{"formula": "thortveitite-type Mn2V2O7 (010)", "case": "Mn termination above 2 O", "xc": "r2SCAN+U", "surface energy per unit area [J m-2]": 0.72}